beta-cadmium monouranate was studied in r2SCAN, where its bulk-to-shear modulus ratio equals 3.00, its longitudinal sound velocity equals 4.89 km s⁻¹, its speed of sound (transverse waves) equals 2.35 km s⁻¹, its mean sound speed equals 2.64 km s⁻¹, its Debye temperature θD equals 324 K and its glass limit of κ_lat equals 0.91 W/m-K.
the InAs1−xSbx (x = 0.0625)/GaSb heterojunction on a (001) InAs0.8125Sb0.1875 substrate was studied in HSE06 with spin–orbit coupling, where its CBO (GaSb relative to InAs0.9375Sb0.0625) equals 0.814 eV, its VBO (InAs0.9375Sb0.0625 relative to GaSb) equals -0.483 eV, its calculated bandgap of InAs0.9375Sb0.0625 equals 0.132 eV and its calculated bandgap of GaSb equals 0.463 eV.